Task: estimate the r²SCAN result for Ca2MgIn in Cmcm.
Answer: CIELAB lightness L* 85, CIELAB red-green coordinate a* 0.00, CIE 1976 b* coordinate 6 and chroma in the CIE L*a*b* colour space 6

Q: What does r²SCAN give for LaAu6Ga4 in P-6m2?
A: The CIELAB lightness L* is 82, the CIELAB red-green coordinate a* is 3, the CIE 1976 b* coordinate is 3 and the chroma in the CIE L*a*b* colour space is 4.

Task: estimate the r²SCAN result for Er2Mg2Ru in I4/mmm.
Answer: CIELAB lightness L* 81, CIELAB red-green coordinate a* 2, CIE 1976 b* coordinate 0.00 and chroma in the CIE L*a*b* colour space 2

Task: estimate the r²SCAN result for ScHf3C4 in P2/c.
Answer: CIELAB lightness L* 73, CIELAB red-green coordinate a* 2, CIE 1976 b* coordinate 8 and chroma in the CIE L*a*b* colour space 8

Q: What does r²SCAN+rVV10 give for Ba2SrLaSe4 in P2/m?
A: The CIELAB lightness L* is 38, the CIELAB red-green coordinate a* is -2, the CIE 1976 b* coordinate is -13 and the chroma in the CIE L*a*b* colour space is 13.

Q: What does r²SCAN give for TiNb2Ga2 in P4/mbm?
A: The CIELAB lightness L* is 74, the CIELAB red-green coordinate a* is 2, the CIE 1976 b* coordinate is -1 and the chroma in the CIE L*a*b* colour space is 2.

Task: estimate the r²SCAN result for Hf5Zr3 in Pmm2.
Answer: CIELAB lightness L* 82, CIELAB red-green coordinate a* -3, CIE 1976 b* coordinate 2 and chroma in the CIE L*a*b* colour space 4

Q: What does r²SCAN give for Ca2Cu in Pnma?
A: The CIELAB lightness L* is 88, the CIELAB red-green coordinate a* is -5, the CIE 1976 b* coordinate is 14 and the chroma in the CIE L*a*b* colour space is 15.